Computed values

When Ag2GeTeS2 (Cc) is calculated with r²SCAN+rVV10, the density is 5.42 g/cm³, the energy above competing phases is 58 meV/atom and the cohesive energy is 3.36 eV/atom.